Simulation summary

According to r2SCAN meta-GGA, a Si–Nb defect pair (Si(Hf)–Nb(Hf)) in m-HfO2 has a pair binding energy (positive if bound) for Nb(Hf)^{+1} + Si(Hf)^{+1} -> (Nb(Hf)–Si(Hf))^{+2} of 0.12 eV, a pair binding energy (positive if bound) for Nb(Hf)^{+1} + Si(Hf)^{0} -> (Nb(Hf)–Si(Hf))^{+1} of 0.36 eV, a pair binding energy (positive if bound) for Nb(Hf)^{0} + Si(Hf)^{0} -> (Nb(Hf)–Si(Hf))^{0} of 0.08 eV, a pair binding energy (positive if bound) for Nb(Hf)^{-1} + Si(Hf)^{0} -> (Nb(Hf)–Si(Hf))^{-1} of 0.20 eV and a pair binding energy (positive if bound) for Nb(Hf)^{-1} + Si(Hf)^{-1} -> (Nb(Hf)–Si(Hf))^{-2} of 0.01 eV.

According to HSE06 hybrid DFT, As on Si's site next to F on C's site in 4H-SiC (space group P63mc) has a pair binding energy (positive if bound) for As(Si)^{+1} + F(C)^{+1} -> (As(Si)–F(C))^{+2} of 0.99 eV, a pair binding energy (positive if bound) for As(Si)^{+1} + F(C)^{0} -> (As(Si)–F(C))^{+1} of 1.88 eV and a pair binding energy (positive if bound) for As(Si)^{+1} + F(C)^{-1} -> (As(Si)–F(C))^{0} of 2.46 eV.